[r2SCAN] tetragonal Ga2InRh5Ca2 in P4/mbm: rhodium 4d occupation number per atom = 8.6, band center ε_4d − EF of occupied Rh states = -2.06 eV, indium 5s occupation number per atom = 1.1, band center ε_5s − EF of occupied In states = -6.06 eV, indium 5p occupation number per atom = 2.1, band center ε_5p − EF of occupied In states = -2.87 eV
[r2SCAN + SOC] monoclinic Pd4TiZrHfAs4 in Pm, holes in the valence band (remark: The undoped crystal's own electrons and holes change the coefficient by 10 μV/K or more up to 10²⁰ per cm³ at 300 K, up to 10²¹ at 600 K and up to 10²¹ at 900 K, and the second set's often at heavier doping and lower temperature too. Those values hang on the overlap, and on giving electrons and holes the same relaxation time. r2SCAN can close a real gap. HSE06 gives these bands no gap): peak thermoelectric power factor per relaxation time at 300 K = 4.4 ×10¹⁰ W/(m K² s), peak thermoelectric power factor per relaxation time at 600 K = 7.5 ×10¹⁰ W/(m K² s), peak thermoelectric power factor per relaxation time at 900 K = 9.8 ×10¹⁰ W/(m K² s)
[r2SCAN] orthorhombic Ga3IrZr3 in Cmcm: calculated E_gap = 0.00 eV
[r2SCAN] tetragonal Pd7MgAs2 in I4/mmm: orbital-resolved DOS at EF for Pd 4d (eV⁻¹ per Pd atom) = 0.21, orbital-resolved DOS at EF for As 4s (eV⁻¹ per As atom) = 0.049, orbital-resolved DOS at EF for As 4p (eV⁻¹ per As atom) = 0.37
[HSE06] tetragonal RhCuSr2O6 in I4/m: calculated Eg (one spin channel) = 3.28 eV
[PBEsol+D3] Zn4SeSPo2 in I-4, +1% uniaxial strain along [110]: mean atomic volume = 25.3 Å³ per atom
[SCAN+rVV10] BeCu2 in I4/mmm: electronic density of states near the Fermi level (within about 0.2 eV) = 0.247 states/eV per atom, Drude ħω_p (rms average over x, y and z) = 8.861 eV, unscreened plasma energy in the basal plane = 9.226 eV, ħω_p,c = 8.082 eV, directionally averaged resistivity–mean free path product = 7.024 10⁻¹⁶ Ω m², ρ0λ within the basal plane = 6.465 10⁻¹⁶ Ω m²
[HSE06] trigonal SnMg2Rh2 in P-3m1: bulk modulus B0 = 106 GPa